1. K3AlO3 [C2/m]: r2SCAN meta-GGA highest LO frequency of the IR-active modes 810 cm^-1
2. α-CrF4: r²SCAN+U+rVV10 and HSE06 highest LO frequency of the IR-active modes 845 cm^-1
3. α-MgCl2: r²SCAN and r²SCAN+rVV10 highest LO frequency of the IR-active modes 401 cm^-1
4. Sr(OH)2·H2O [Pmc2_1]: r²SCAN and r²SCAN+rVV10 highest LO frequency of the IR-active modes 3778 cm^-1
5. Ca2CuO3 [Immm]: PBEsol+U highest LO frequency of the IR-active modes 706 cm^-1
6. SbAsO4 [P2_1/m]: r²SCAN and r²SCAN+rVV10 highest LO frequency of the IR-active modes 944 cm^-1
7. LaBSe3 [Pna21]: r2SCAN meta-GGA highest LO frequency of the IR-active modes 765 cm^-1
8. YCuMgSe3 [P21/m]: r2SCAN meta-GGA highest LO frequency of the IR-active modes 278 cm^-1